HSE06+D3 gives Se3TeZr2 (Cm) a cell volume of 658.6 Å³ and a number of formula units Z of 4.
r2SCAN meta-GGA predicts that Al6Ge4La2Pt (R-3m) has a unit cell volume (hexagonal axes, Z = 3) of 826.8 Å³ and a volume per atom of 21.20 Å³.
DFT (PBEsol) gives GdGe2MgPt (I-4m2) a unit cell volume (Z = 2) of 185.0 Å³.
PET-MAD-S 1.6 (machine-learned potential) predicts that zincblende cadmium sulphide (F-43m) has a conventional cell volume of 203.0 Å³, a number of formula units Z of 4 and a volume per atom of 25.37 Å³.
r2SCAN meta-GGA gives Mg6Pd5In (Immm) a conventional cell volume (24 atoms) of 398.9 Å³.
r2SCAN meta-GGA predicts that As2O3 (arsenic(III) oxide) (P-421c) has a volume of the conventional unit cell of 334.8 Å³ and a number of formula units Z of 4.
r2SCAN meta-GGA gives Al3AuGe2In3 (P-62m) a cell volume of 179.8 Å³ and a number of atoms in the cell of 9.
r2SCAN meta-GGA gives S6SeTa2TeTi2 (Cm) a unit cell volume (24 atoms) of 529.2 Å³.
r²SCAN+U predicts that K2MnO3 (I212121) has a volume of the unit cell of 356.4 Å³ and a number of formula units Z of 4.
r2SCAN meta-GGA gives CaCrO4Si (C2/c) a unit cell volume (28 atoms) of 346.1 Å³.
r²SCAN+U gives Fe2O6W (Aea2) a cell volume V of 524.5 Å³ and a number of formula units Z of 4.
r2SCAN meta-GGA predicts that Pt2CuAl (I4/mmm) has a unit cell volume of 110.0 Å³ and a number of atoms in the cell of 8.
PET-OMAD-S (machine-learned potential) gives Ge4NiRu (R-3m) a unit cell volume (hexagonal axes) of 284.3 Å³ and a number of formula units Z of 3.
r2SCAN meta-GGA predicts that LaN3Re (Pm-3m) has a unit-cell volume (Z = 1) of 61.55 Å³.
r2SCAN meta-GGA gives LuPd6Zr (Fm-3m) a volume of the unit cell of 519.4 Å³, a number of formula units Z of 4 and a volume per atom of 16.23 Å³.
DFT-LDA gives GaMg2PtSr (I4mm) a conventional cell volume (Z = 2) of 218.2 Å³.